| Formula | Symmetry | Method | Result |
|---|---|---|---|
| δ-titanium nitride | - | LDA | unit cell volume (8 atoms) 72.83 Å³; volume per atom 9.104 Å³ |
| ZnRe4Ti5 | P4/mmm | r²SCAN | volume of the conventional unit cell 151.1 Å³; number of formula units Z 1 |
| Al2Mn2Ba | I4/mmm | HSE06 | cell volume V (10 atoms) 252.7 Å³ |
| NaCa2SbO | P4/mmm | r²SCAN | unit cell volume 106.3 Å³; number of atoms in the cell 5 |
| AlGaAg2Se4 | I-42m | optPBE-vdW | cell volume V 412.9 Å³; number of formula units Z 2; volume per atom 25.81 Å³ |
| W2NbTa | P4/mmm | PBEsol | cell volume V (4 atoms) 65.95 Å³ |
| Pt | R-3m | LDA | cell volume (hexagonal axes, 9 atoms) 133.0 Å³; volume per atom 14.78 Å³ |
| MnCoGa2 | I4/mmm | r²SCAN | conventional cell volume (8 atoms) 104.6 Å³ |
| Sn2Mg2Se3Te | Cm | HSE06 | conventional cell volume (16 atoms) 411.0 Å³ |
| PbLiBr3 | Pm-3m | HSE06 | cell volume V (5 atoms) 206.2 Å³; volume per atom 41.24 Å³ |
| beta-cristobalite silica | I-42d | PBEsol | cell volume (12 atoms) 184.0 Å³; volume per atom 15.33 Å³ |
| Cs2ZrF6 | P-3m1 | r²SCAN | unit cell volume (9 atoms) 176.6 Å³ |
| hexagonal close-packed technetium | - | RPBE | unit cell volume (2 atoms) 29.26 Å³; volume per atom 14.63 Å³ |
| Mn2Pd2Sr2SiGe3 | C2 | PET-OMat-S (machine-learned potential) | cell volume (20 atoms) 375.2 Å³ |
| cesium tin(IV) iodide double perovskite | - | revTPSS | cell volume V (Z = 4) 1672 Å³ |
| cubic Laves phase Ni2La | - | r²SCAN | unit-cell volume (Z = 8) 390.6 Å³ |